crystal	symmetry	method	remark	result
RbSeO3F	Pnma	r²SCAN	-	energy above hull 0.0 meV/atom; cohesive energy 3.54 eV/atom; density 3.61 g/cm³
CsCdAlSb2	Cmme	r2SCAN+rVV10	-	energy above hull 60 meV/atom; cohesive energy 2.64 eV/atom; density 4.83 g/cm³; formation energy with spin-orbit coupling -0.355 eV/atom
CaMgIn4S8	R3m	r²SCAN	-	energy above hull 55 meV/atom; cohesive energy 3.74 eV/atom; density 3.92 g/cm³
Rb2SmTmS4	P2/m	r2SCAN+rVV10	4f levels left out	energy above hull 5 meV/atom; density 4.73 g/cm³